CuCd2AlTe4 (I-42m) was studied in HSE06 hybrid DFT, where its calculated minimum vertical gap between the valence and conduction bands equals 1.84 eV.